Simulation summary

formula  space group  theory  result
Ba₇Al(BO₃)₆  R3̄, no. 148  DFT (r2SCAN)  closest B–O contact distance 1.37 Å; closest Al–O contact distance 1.94 Å; closest Ba–O contact distance 2.62 Å
Sr₃Ag₈In₃  C2/m, no. 12  DFT (r2SCAN)  NN Ag–Ag separation 2.80 Å; closest Ag–In contact distance 2.80 Å; closest Sr–Ag contact distance 3.27 Å
BaMgGe  P213  DFT (r2SCAN)  closest Mg–Ge contact distance 2.69 Å; closest Ba–Ge contact distance 3.38 Å
Fr₃Zn₂F₈  R3̄m, no. 166  DFT (r2SCAN)  closest Zn–F contact distance 1.85 Å; closest Fr–F contact distance 2.93 Å
Pd₃PtAg₃  R3̄, no. 148  DFT (r2SCAN)  closest Pd–Pt contact distance 2.76 Å; closest Pd–Ag contact distance 2.77 Å
Rh₂CoSn  I4/mmm, no. 139  DFT (r2SCAN)  closest Rh–Co contact distance 2.67 Å; closest Rh–Sn contact distance 2.67 Å
CsSrCo₂Br₈  P1̄, no. 2  r2SCAN+U+rVV10  closest Co–Br contact distance 2.39 Å; closest Sr–Br contact distance 3.03 Å; closest Cs–Br contact distance 3.72 Å
Sc₂Mn₂Ga₂C  C2/m, no. 12  DFT (r2SCAN)  closest Mn–C contact distance 1.91 Å; closest Sc–C contact distance 2.32 Å; NN Ga–Ga separation 2.46 Å
Sr₂CuFeO₆  P4/mmm, no. 123  r2SCAN+U  closest Fe–O contact distance 1.87 Å; closest Cu–O contact distance 1.92 Å; closest Sr–O contact distance 2.68 Å
Li₂Ba₃PaO₆  P3̄m1, no. 164  DFT (r2SCAN)  closest Li–O contact distance 1.87 Å; closest Pa–O contact distance 2.17 Å; closest Ba–O contact distance 2.86 Å
CaFePdGe₂  I4̄m2, no. 119  DFT (r2SCAN)  closest Fe–Ge contact distance 2.48 Å; closest Pd–Ge contact distance 2.48 Å; closest Ca–Ge contact distance 3.21 Å
NiAu6Zn2  C2/m  DFT (r2SCAN)  closest Au–Zn contact distance 2.64 Å; closest Ni–Au contact distance 2.64 Å; NN Au–Au separation 2.79 Å
C₆H₁₄N₄S₂  P1̄, no. 2  r2SCAN+rVV10  closest H–N contact distance 1.04 Å; closest C–H contact distance 1.09 Å; closest C–N contact distance 1.18 Å; closest C–S contact distance 1.62 Å
PbCuF5  P-1  r2SCAN+U  closest Cu–F contact distance 1.86 Å; closest Pb–F contact distance 2.21 Å
InNb₃S₆  P6₃/mcm, no. 193  DFT (r2SCAN)  closest Nb–S contact distance 2.49 Å; closest In–S contact distance 2.68 Å
RbSb₂Te₄  P1̄, no. 2  r2SCAN+rVV10  closest Sb–Te contact distance 2.81 Å; NN Te–Te separation 2.82 Å; closest Rb–Te contact distance 3.64 Å